Calculated properties

Crystal & Symmetry & Method & Unit cell volume (5 atoms) [Å³] \\
\hline
antiperovskite Sc3InB & Pm-3m & r2SCAN & 102.7 \\